First-principles data

Ho6Co2Ga (space group Immm) was studied in DFT (r2SCAN), where its 5d-projected local density of states at the Fermi level per eV per holmium atom equals 0.57, its 3d-projected local density of states at the Fermi level per eV per cobalt atom equals 0.71, its 4s-projected local density of states at the Fermi level per eV per gallium atom equals 0.026 and its 4p-projected local density of states at the Fermi level per eV per gallium atom equals 0.26. Heusler Co2NbAl (double counting: fixed, kelvin: 600) was studied in r²SCAN+DMFT at 600 K with a fixed double counting, paramagnetic, where its Eg (DMFT, paramagnetic) equals 0.0 eV. Within r²SCAN+rVV10, W2SeS2Te (space group Cm) is found to have a shortest W–neighbor distance in the first coordination shell of 2.387 Å and a longest W–neighbour distance in the first coordination sphere of 2.712 Å. Within DFT (r2SCAN), RhSn2 on 4H-SiC(000-1) is found to have an interfacial energy per unit area (γ_int) of 1.32 J/m2. Hf3CoNi2Al3 (space group P-62m) was studied in DFT (r2SCAN), where its ħω_p equals 3.42 eV, its √⟨v_F²⟩ equals 3.63 ×10⁵ m/s, its resistivity–mean free path product (ρλ) equals 15.7 ×10⁻¹⁶ Ω m², its minimum plasma frequency equals 2.00 eV, its largest intraband plasma frequency equals 5.20 eV and its ρλ along the most favorable axis equals 6.89 ×10⁻¹⁶ Ω m². Within DFT (r2SCAN), CaLa6Y (space group P4/mmm) is found to have a K0 of 24 GPa. Within r²SCAN + spin-orbit coupling, n-type conduction in Mg3CrN4 (space group Pmn21) is found to have a (PF/τ)_max (300 K) of 18 ×10¹⁰ W/(m K² s), a (PF/τ)_max (600 K) of 27 ×10¹⁰ W/(m K² s) and a (PF/τ)_max (900 K) of 28 ×10¹⁰ W/(m K² s). Within r²SCAN+rVV10, P63mc GaN(11-20) grown on Pca21 HfO2(210) is found to have a W_sep of 1.67 J/m2, a shortest nearest-neighbor distance across the interface of 1.90 Å and an interface dipole of 0.59 eV. LuRu (space group Pm-3m) was studied in DFT (r2SCAN), where its CIELAB lightness L* equals 69, its colour parameter a* equals -4, its CIE b* equals 4 and its CIELAB chroma equals 5. A pair of Ca_Ni and Ni_Ca antisite defects in CaNi3 (space group R-3m) (charge: 0) was studied in DFT (r2SCAN), where its ΔE for site exchange of a nearby atom pair equals 2.50 eV. Ba2ScAlO5 (space group Cm) was studied in DFT (r2SCAN), where its average partial charge on barium by Bader partitioning equals 1.55 e, its average partial charge on scandium by Bader partitioning equals 2.04 e, its average partial charge on aluminum by Bader partitioning equals 2.55 e and its average partial charge on oxygen by Bader partitioning equals -1.54 e. Ba7In3O2 (space group Cmmm) was studied in SCAN+rVV10 (remark: doubtful: it includes the strain energy of another functional's geometry), where its E_form equals -1.32 eV/atom.